[r2SCAN] intermetallic NbNi2 in Immm: volume of the conventional unit cell = 77.01 Å³, number of atoms in the cell = 6, volume per atom = 12.83 Å³
[PET-OMAD-S (machine-learned potential)] Ti3Mo3Co7 in R3m: volume of the conventional unit cell (hexagonal axes) = 478.4 Å³, number of formula units Z = 3
[PBEsol] intermetallic InGaBi2 in P-4m2: volume of the conventional unit cell = 138.4 Å³, number of formula units Z = 1
[PBEsol] ErAu4 in I4/m: volume of the conventional unit cell = 184.8 Å³, number of atoms in the cell = 10
[PET-OMAD-S (machine-learned potential)] GaInAs2 in P3m1: volume of the conventional unit cell (4 atoms) = 102.0 Å³
[PBEsol] WMoSiGe3 in Amm2: volume of the conventional unit cell = 174.0 Å³, number of formula units Z = 2, volume per atom = 14.50 Å³
[r2SCAN] Al4N3P in Pm: volume of the conventional unit cell = 99.59 Å³, number of atoms in the cell = 8
[PBEsol] Y6P3TeS2 in C2/m: volume of the conventional unit cell (24 atoms) = 540.3 Å³
[r²SCAN+D4] baddeleyite-type lutetium oxyfluoride: volume of the conventional unit cell = 158.8 Å³, number of atoms in the cell = 12
[r²SCAN+D3(BJ)] TlIn3H4S4 in P1: volume of the conventional unit cell = 271.2 Å³, number of atoms in the cell = 12, volume per atom = 22.60 Å³
[MACE-MPA-0 (machine-learned potential)] intermetallic LaYCu2In6 in Amm2: volume of the conventional unit cell = 476.2 Å³, number of atoms in the cell = 20
[r²SCAN+U] CoThI5F in P1: volume of the conventional unit cell (8 atoms) = 327.9 Å³
[PBEsol] barium magnesium oxide (BaMg3O4) in Cmmm: volume of the conventional unit cell (Z = 2) = 196.4 Å³
[PET-OMat-S (machine-learned potential)] CuAgCdGeS2Te2 in C2: volume of the conventional unit cell = 420.8 Å³, number of formula units Z = 2
[r2SCAN] RuRh4Pt7 in P-3m1: volume of the conventional unit cell = 175.7 Å³, number of formula units Z = 1
[PBEsol] Al3PAs2 in Imm2: volume of the conventional unit cell = 264.8 Å³, number of formula units Z = 2